{"formula": "cerium rhodium silicide CeRh2Si", "sg": "#63", "xc": "r2SCAN meta-GGA", "remark": "the magnetic order is undecided", "magnetic moment per formula unit [μB]": 0.00}
{"formula": "VCrRh6", "sg": "P-6m2", "xc": "r2SCAN meta-GGA", "net magnetic moment [μB/formula unit]": 0.00}
{"formula": "zirconium niobium aluminum carbide ZrNbAlC", "sg": "#164", "xc": "r2SCAN meta-GGA", "total magnetic moment per formula unit [μB]": 0.00}
{"formula": "nickel zinc tin oxide NiZnSn2O6", "sg": "#146", "xc": "r2SCAN meta-GGA", "remark": "another spin order may be lower", "total spin moment [μB per formula unit]": 2.0}
{"formula": "zirconium vanadium arsenide ZrVAs", "sg": "#62", "xc": "r2SCAN meta-GGA", "net magnetic moment [μB per formula unit]": 0.00}
{"formula": "lead iron tin oxide PbFe2SnO6", "sg": "#123", "xc": "DFT (PBE)", "remark": "another spin order may be lower", "net moment per formula unit [μB]": 6.91}
{"formula": "Tl2HgS4", "sg": "I-4", "xc": "r²SCAN+rVV10", "total magnetic moment [μB per formula unit]": 0.00}
{"formula": "Sc-Cr-Bi compound Sc6CrBi2", "sg": "#189", "xc": "r2SCAN meta-GGA", "net magnetic moment [μB/formula unit]": 0.91}
{"formula": "Mn-Co-Ni compound MnCo3Ni2", "sg": "#38", "xc": "HISS", "remark": "another spin order may be lower", "magnetic moment [μB/formula unit]": 10.88}
{"formula": "Cs4NbAlAs4", "sg": "I222", "xc": "r²SCAN+rVV10", "net moment [μB per formula unit]": 0.00}
{"formula": "tetragonal tin monophosphide", "xc": "DFT (PBEsol)", "magnetic moment [μB per formula unit]": 0.00}
{"formula": "rutile vanadium(IV) oxide", "xc": "PBEsol+U", "total magnetic moment [μB/formula unit]": 1.00}
{"formula": "MnPd4Au", "sg": "Cmmm", "xc": "r2SCAN meta-GGA", "total spin moment per formula unit [μB]": 0.00}
{"formula": "potassium platinum selenide KPt2Se3", "sg": "#166", "xc": "rev-vdW-DF2", "total spin moment [μB/formula unit]": 0.00}
{"formula": "bismuth magnesium selenide Bi2MgSe4", "sg": "#166", "xc": "r²SCAN+rVV10", "magnetic moment per formula unit [μB]": 0.00}
{"formula": "PdTl", "sg": "P213", "xc": "r2SCAN meta-GGA", "total spin moment per formula unit [μB]": 0.00}
{"formula": "cadmium zinc iodide CdZn2I6", "sg": "#43", "xc": "r²SCAN+rVV10", "total magnetic moment [μB per formula unit]": 0.00}
{"formula": "FeCsSi2O6", "sg": "#1", "xc": "r²SCAN+U", "magnetic moment [μB/formula unit]": 0.00}
{"formula": "niobium nitride Nb3N2", "sg": "#71", "xc": "r2SCAN meta-GGA", "magnetic moment [μB/formula unit]": 0.00}
{"formula": "Co3W3Ge2Si", "sg": "#189", "xc": "r2SCAN meta-GGA", "remark": "another spin order may be lower", "total spin moment [μB/formula unit]": 4.26}
{"formula": "thulium monoantimonide", "sg": "#216", "xc": "DFT (PBE)", "remark": "another spin order may be lower", "magnetic moment per formula unit [μB]": 2.00}
{"formula": "rubidium lanthanum titanium oxide Rb2La2Ti3O10", "sg": "#139", "xc": "r2SCAN meta-GGA", "magnetic moment per formula unit [μB]": 0.00}
{"formula": "Fe-Ni compound FeNi", "sg": "#221", "xc": "LDA (VWN)", "magnetic moment [μB per formula unit]": 3.48}
{"formula": "Co2Pt3", "sg": "R-3m", "xc": "DFT (PBEsol)", "remark": "other calculations of this phase find no net moment", "net moment [μB per formula unit]": 4.08}